Calculated properties

formula & symmetry & theory & estimated energy of Ce³⁺'s 5d-4f emission [eV] \\
\hline
SrHfO3 & Pnma & an estimate of Ce³⁺'s light (r2SCAN+U ΔSCF and a learned potential's force constants, scaled to measurement) & 3.12 \\
BaSrSF2 & Amm2 & an estimate of Ce³⁺'s light (r2SCAN+U ΔSCF and a learned potential's force constants, scaled to measurement) & 3.33 \\
CaCuSF & P4/nmm & an estimate of Ce³⁺'s light (r2SCAN+U ΔSCF and a learned potential's force constants, scaled to measurement) & 2.67 \\